At the r²SCAN+SOC level, Ag2CdSe4 (space group I41/a, #88) shows a cell volume of 647.5 Å³ and a number of formula units Z of 4.

According to PET-OMat-S+D3(BJ) (machine-learned potential), ScSb3Se4Te2 (space group Pm, #6) has a volume of the unit cell (Z = 1) of 272.0 Å³ and a volume per atom of 27.20 Å³.